Simulation summary

| compound | space group | functional | result |
|---|---|---|---|
| Co4Mn19S14 | No. 115 | DFT (r2SCAN) | unit cell volume (37 atoms) 700.0 Å³ |
| CsLiHgF6 | No. 149 | DFT (r2SCAN) | unit cell volume 167.8 Å³; number of atoms in the cell 9 |
| CaTl2 | No. 194 | r²SCAN+rVV10 | unit cell volume (Z = 2) 169.1 Å³ |
| TiNb2Si2C5 | No. 156 | vdW-DF2 | unit cell volume 131.5 Å³; number of atoms in the cell 10; volume per atom 13.15 Å³ |
| ordered In0.75Ga0.25P | No. 8 | MACE-MPA-0 (machine-learned potential) | unit cell volume (16 atoms) 403.6 Å³ |
| FeGeO3(OH) | Cc | DFT (r2SCAN) | unit cell volume (Z = 4) 244.7 Å³ |
| Rb3Y2Ta3O12 | No. 8 | DFT (r2SCAN) | unit cell volume (40 atoms) 563.2 Å³ |
| Ti3VC2P2 | No. 164 | r²SCAN+D3(BJ) | unit cell volume 191.4 Å³; number of atoms in the cell 16; volume per atom 11.96 Å³ |
| wurtzite ZnO | No. 186 | DFT (LDA) | unit cell volume (Z = 2) 46.07 Å³; volume per atom 11.52 Å³ |
| anatase HfO2 | I41/amd | AM05 | unit cell volume (Z = 4) 166.8 Å³ |
| L12 NbZn3 | No. 221 | DFT (r2SCAN) | unit cell volume (Z = 1) 59.37 Å³ |
| BP7O10N6 | P1 | DFT (r2SCAN) | unit cell volume 289.0 Å³; number of formula units Z 1 |
| Cs3HClF | P21/m | r²SCAN+rVV10 | unit cell volume 395.3 Å³; number of formula units Z 2; volume per atom 32.94 Å³ |
| Cs5BiWO3 | No. 36 | r²SCAN+rVV10 | unit cell volume 1664 Å³; number of atoms in the cell 40 |
| LiAlTe2 | Pna21 | hybrid DFT (HSE06) | unit cell volume (Z = 4) 481.3 Å³; volume per atom 30.08 Å³ |
| ordered GaP0.5As0.5 | No. 31 | GFN1-xTB (tight binding) | unit cell volume (8 atoms) 185.6 Å³ |
| MnNiPdAu | No. 119 | DFT (r2SCAN) | unit cell volume (8 atoms) 115.0 Å³ |
| Li2TaSbO6 | R-3 | SevenNet-l3i5 (machine-learned potential) | unit cell volume (hexagonal axes, Z = 3) 326.3 Å³; volume per atom 10.88 Å³ |
| PdInSn2 | No. 164 | PET-OMat-S (machine-learned potential) | unit cell volume 99.64 Å³; number of atoms in the cell 4 |
| B2Al3N3P2 | No. 160 | r²SCAN+SOC | unit cell volume (hexagonal axes) 341.8 Å³; number of formula units Z 3; volume per atom 11.39 Å³ |
| BSi2P | I-42d | MACE-MPA-0 (machine-learned potential) | unit cell volume 240.4 Å³; number of formula units Z 4 |
| Mg4TeSe2S | No. 166 | r²SCAN+rVV10 | unit cell volume (hexagonal axes) 502.6 Å³; number of formula units Z 3 |
| KAcTiS4 | No. 11 | r²SCAN+rVV10 | unit cell volume 386.4 Å³; number of atoms in the cell 14; volume per atom 27.60 Å³ |
| TaW2MoAs4 | No. 38 | hybrid DFT (HSE06) | unit cell volume (16 atoms) 258.8 Å³ |
| ScIn2Se4 | No. 166 | r²SCAN+D3(BJ) | unit cell volume (hexagonal axes, 21 atoms) 575.9 Å³; volume per atom 27.42 Å³ |
| Ru2NF2Cl | No. 47 | DFT (PBEsol) | unit cell volume (Z = 1) 80.35 Å³ |
| RbHS | No. 87 | r²SCAN-L | unit cell volume 535.2 Å³; number of formula units Z 8; volume per atom 22.30 Å³ |
| Ca3Mg4 | P63/m | r²SCAN+D3(BJ) | unit cell volume 416.5 Å³; number of atoms in the cell 14; volume per atom 29.75 Å³ |
| La2SbSe | No. 166 | SevenNet-0 (machine-learned potential) | unit cell volume (hexagonal axes) 381.8 Å³; number of atoms in the cell 12; volume per atom 31.81 Å³ |
| YKSe2 | No. 164 | DFT (PBEsol) | unit cell volume (Z = 1) 114.4 Å³ |
| TiCoPdIn | No. 129 | DFT (PBEsol) | unit cell volume 117.6 Å³; number of atoms in the cell 8 |
| K2AgF5 | No. 5 | DFT (r2SCAN) | unit cell volume 301.9 Å³; number of formula units Z 2; volume per atom 18.87 Å³ |